1. P4/nmm CuMnAs(001) on P-1 Nb2Se9(001): r²SCAN+rVV10 (remark: this method failed a lab check: work of separation) work of separation 2.31 J/m²